r2SCAN+U run on LiV8O12 [Cc] finished: formation energy = -2.46 eV/atom